First-principles data

1. VP₂O₇ (P2₁), calculated at 300 K: r²SCAN+U 100 × F_cubic/F_harmonic at classical thermal displacements 13, percent of heat-carrying phonon scattering due to four-phonon processes 20, percentage of lattice thermal conductivity from wave-like tunnelling 12
2. Ba₂Cd₂Sb₃ (C2/m), calculated at 300 K: r²SCAN+rVV10 100 × F_cubic/F_harmonic at classical thermal displacements 23, percent of heat-carrying phonon scattering due to four-phonon processes 6, percentage of lattice thermal conductivity from wave-like tunnelling 9
3. AgInSiSe₄ (I-4), calculated at 300 K: r²SCAN+rVV10 100 × F_cubic/F_harmonic at classical thermal displacements 19, percent of heat-carrying phonon scattering due to four-phonon processes 21, percentage of lattice thermal conductivity from wave-like tunnelling 5
4. Ba₃SrRhO₆ (R-3c), calculated at 600 K: DFT-r2SCAN 100 × F_cubic/F_harmonic at classical thermal displacements 22, percent of heat-carrying phonon scattering due to four-phonon processes 6, percentage of lattice thermal conductivity from wave-like tunnelling 21
5. double perovskite Ba₂MnMoO₆, calculated at 600 K: r²SCAN+U 100 × F_cubic/F_harmonic at classical thermal displacements 24, percent of heat-carrying phonon scattering due to four-phonon processes 22, percentage of lattice thermal conductivity from wave-like tunnelling 27
6. HfH₂S (R3m), calculated at 300 K: DFT-r2SCAN 100 × F_cubic/F_harmonic at classical thermal displacements 14, percent of heat-carrying phonon scattering due to four-phonon processes 5, percentage of lattice thermal conductivity from wave-like tunnelling 0.00
7. Rb₂NaRhF₆ (Fm-3m), calculated at 300 K: DFT-r2SCAN 100 × F_cubic/F_harmonic at classical thermal displacements 21, percent of heat-carrying phonon scattering due to four-phonon processes 26, percentage of lattice thermal conductivity from wave-like tunnelling 11
8. Ba3TlBr (P21/m), at 300 K: r²SCAN+rVV10 100 × F_cubic/F_harmonic at classical thermal displacements 27, percent of heat-carrying phonon scattering due to four-phonon processes 7, percentage of lattice thermal conductivity from wave-like tunnelling 18